First-principles data

When rhombohedral Zn$_{15}$Pt$_{2}$Sc$_{2}$ (R$\bar{3}$m, no. 166) is calculated with DFT-r2SCAN, the atomic volume is 15.0 Å^3/atom. We ran PET-OMat-S (machine-learned potential) on tetragonal NbCo$_{2}$Si$_{3}$ (P$\bar{4}$m2, no. 115) and found that its Hill-averaged shear modulus G$_{H}$ is 49.00 GPa, its E$_{Hill}$ is 133.9 GPa, its elastic modulus C$_{11}$ is 269.8 GPa, its elastic modulus C$_{12}$ is 107.9 GPa, its elastic modulus C$_{13}$ is 121.7 GPa and its elastic modulus C$_{33}$ is 261.2 GPa. When rhombohedral FeBa$_{3}$O$_{4}$ (R$\bar{3}$c, no. 167) is calculated with r²SCAN+rVV10, the highest spin moment of any atom is 3.212 μB. We ran r²SCAN+U on orthorhombic VCa$_{2}$O$_{4}$ (Pbam, no. 55) and found that its saturation magnetization is 0.14 T. We ran HSE06+BSE on orthorhombic HfO$_{2}$ (hafnia) (Pca2$_{1}$, no. 29) and found that its lowest direct exciton binding energy is 0.596 eV, its first bright exciton energy E$_{X}$ is 5.753 eV and its 589 nm refractive index with excitonic contributions included is 2.245. As measured, HfO2 (phase not stated) has a refractive index of 2.08 (at 480 nm). When Mg$_\text{Al}$ in andalusite (Al$_{2}$SiO$_{5}$) (Wyckoff 4e, x = 0, y = 0, z = 0.24) is calculated with r²SCAN with HSE06 band edges (remark: further charges may be stable), the zero-phonon line (ZPL) for electron capture at q = 0 is 4.57 eV, the structural relaxation energy after a defect of charge 0 captures an electron is 1.47 eV, the average vibrational quantum for electron capture by a centre of charge 0 is 81 meV, the lower bound to the Huang-Rhys S factor for electron capture at a centre in charge state 0 is 18.2, the classical activation energy for non-radiative electron capture by a centre of charge 0 is 1.63 eV and the luminescence peak if a centre of charge 0 captures an electron radiatively is 3.10 eV. We ran DFT-HSE06 on hexagonal TaHgSe$_{2}$ (P$\bar{6}$m2, no. 187) and found that its max. abs. magnetic moment per Ta atom (within atomic spheres) is 0.43 μB. We ran revTPSS on In2BNP2 (Cm) (-2.25% uniaxial strain along [001]) and found that its electronic DOS in a window of about ±0.2 eV centered on the Fermi energy is 0.039 states/eV per atom. We ran DFT-r2SCAN on orthorhombic Fe$_{2}$TlSe$_{2}$ (Cmcm, no. 63) and found that its dE_g/dP is -15.4 meV/GPa, its calculated change in band gap per unit volumetric strain is 0.65 eV, its calculated direct-gap volume deformation potential a$_{V}$ is 0.53 eV, its slope of ln(magnetic moment) vs. ln(volume) is 0.18 and its inverse volume compressibility is 41.9 GPa. When YO(NO3) (Pcca) (at 300 K) is calculated with r²SCAN+rVV10, the C$_{V}$ per unit volume is 2.40 MJ/(m³ K). We ran r²SCAN+rVV10 on boron aluminum silicon oxide glass (Al/(B+Al+Si) = 0.18, Si/(B+Al+Si) = 0.15) (remark: a learned potential made the glass) and found that its density ρ is 2.175 g/cm3, its modulus of elasticity is 44.539 GPa, its mean cation coordination number is 3.436, its mean nearest-neighbour bond distance is 1.509 angstrom and its formation energy per atom is -2.694 eV per atom. We ran DFT-r2SCAN on rhombohedral Fe$_{4}$GeAs$_{3}$ (R3, no. 146) (remark: the magnetic order is undecided) and found that its net magnetic moment μ is 1.33 μB/atom. When Mg on Na's site in NaVO2F2 (P21) is calculated with r²SCAN with HSE06 band edges (remark: further charges may be stable), the zero-phonon line energy E$_{ZPL}$ for capture of a hole by the defect with charge 0 is 2.69 eV, the d$_{FC}$ (hole capture, initial charge state 0) is 0.90 eV, the mean phonon energy of the q → q + 1 hole-capture transition with q = 0 is 82 meV, the lower-bound estimate of the Huang–Rhys parameter S for hole trapping in charge state 0 is 11.0, the classical hole capture barrier from the configuration coordinate diagram (initial charge 0) is 0.88 eV and the emission peak energy for radiative hole capture in charge state 0 is 1.78 eV. We ran r²SCAN+rVV10 on SrCa2F (Fd-3m) and found that its mean atoms-in-molecules (AIM) charge on Sr is 1.06 e, its mean atoms-in-molecules (AIM) charge on Ca is -0.03 e and its mean atoms-in-molecules (AIM) charge on F is -0.99 e. When rhombohedral ScGd$_{3}$O$_{6}$ (R$\bar{3}$, no. 148) (T = 300 K) is calculated with DFT-r2SCAN, the lattice thermal conductivity κ$_{L}$ in the a direction is 10 W/(m K), the lattice thermal conductivity along the b axis is 10 W/(m K) and the phonon thermal conductivity parallel to c is 9.1 W/(m K). When a (10$\bar{1}$1) slab of Ag$_{2}$Pt (parent-cubic {511} orientation, with a thickness of about 11 Å) is calculated with DFT-PBEsol, the electronic DOS in a window of about ±0.2 eV centered on the Fermi energy is 0.395 states/eV per atom. When monoclinic NbCeKO$_{5}$ (C2/c, no. 15) is calculated with DFT-r2SCAN, the E$_{form}$ is -3.02 eV per atom. When tetragonal FeSi$_{2}$ (iron disilicide) (I4/mmm, no. 139) is calculated with optB88-vdW, the electronic DOS in a window of about ±0.2 eV centered on the Fermi energy is 0.884 states/eV per atom, the avg. Fermi velocity v$_{F}$ is 2.650 10⁵ m/s, the DOS spin polarization near E$_{F}$ is -54.66 % and the highest spin moment of any atom is 0.658 μB. When AlBAs2 (R3m) (-2% uniaxial strain along [1-100]) is calculated with DFT-r2SCAN, the E$_{strained}$ − E$_{unstrained}$ is 3.703 meV per atom and the uniaxial stress (tension positive) is -3.243 GPa. When LaPt5 on 3C-SiC(110) is calculated with r²SCAN with HSE06 band edges (remark: this method failed its lab check), the n-type Schottky barrier height is 0.52 eV and the p-type Schottky barrier height is 1.70 eV. We ran DFT-r2SCAN on BaCaO7V2 (Pnma, #62) (at 300 K) and found that its frequency at 50% cumulative lattice thermal conductivity is 65 cm-1 and its frequency at 90% cumulative lattice thermal conductivity is 607 cm-1. We ran DFT-r2SCAN on PrCoSb2 (P4/nmm) (remark: 4f levels left out) and found that its calculated E$_{gap}$ is 0.00 eV. We ran PBEsol with spin–orbit coupling on MoSi2-type Ni$_{2}$Ta and found that its λ$_{ep}$ is 0.31, its Σλ_ν/λ for the three lowest phonon branches (ν = 1–3) is 50 %, its superconducting T$_{c}$ is 0.00 K, its T$_{c}$^aniso is 0.00 K, its electronic heat capacity coefficient renormalised by electron-phonon coupling is 4.1 mJ/(K² mol of formula units) and its density of states at the Fermi level for both spins is 0.44 per eV per atom. When cubic CoTa (Pm$\bar{3}$m, no. 221) is calculated with DFT-r2SCAN, the B$_{0}$ is 221 GPa. When monoclinic Al$_{4}$BaO$_{7}$ (C2/c, no. 15) is calculated with DFT-r2SCAN, the α$_{e}$ is 2.57, the e⁻ polaron binding energy is 149 meV, the electron polaron effective mass is 0.73 m_0 and the average longitudinal optical (LO) phonon energy is 56 meV. When Sr4SnS5 (I4) (at 300 K) is calculated with r²SCAN+rVV10, the wavenumber below which modes carry 50% of the heat in a polycrystal with 100 nm grains is 78 cm-1 and the wavenumber below which modes carry 90% of the heat in a polycrystal with 100 nm grains is 151 cm-1. When a (110)-oriented tetragonal Sn$_{4}$Au surface (I4$_{1}$/a, no. 88) (6.6 Å thick film) is calculated with optB86b-vdW (remark: doubtful: it includes the strain energy of another functional's geometry), the γ$_{surf}$ is 0.56 J m⁻². When trigonal OsMgLaO$_{6}$ (P312, no. 149) is calculated with DFT-r2SCAN, the Os local moment is 0.47 μB. We ran DFT-PBEsol on orthorhombic Au$_{2}$Y$_{3}$ (Cmmm, no. 65) (with the lattice vectors of Y$_{3}$Cu$_{2}$) and found that its electronic DOS in a window of about ±0.2 eV centered on the Fermi energy is 0.975 states/eV per atom, its free-carrier plasma energy averaged over all directions is 2.961 eV and its directionally averaged resistivity–mean free path product is 17.27 10⁻¹⁶ Ω m². When trigonal ZnCuYP$_{2}$ (P3m1, no. 156) (T = 600 K) is calculated with DFT-r2SCAN, the frequency at 50% cumulative lattice thermal conductivity is 62 cm-1 and the frequency at 90% cumulative lattice thermal conductivity is 120 cm-1. When orthorhombic Al$_{5}$PdFeSr (Imm2, no. 44) is calculated with DFT-r2SCAN, the resistivity–mean free path product along the worst axis is 30.0 ×10⁻¹⁶ Ω m² and the transport spin polarization is 49 %. We ran r²SCAN+rVV10 with HSE06 band edges on orthorhombic yttrium scandate (001)/orthorhombic praseodymium scandate (100) (remark: 4f levels left out) and found that its valence band offset (YScO$_{3}$ relative to PrScO$_{3}$) is 0.24 eV and its conduction band offset (YScO$_{3}$ relative to PrScO$_{3}$) is 0.48 eV.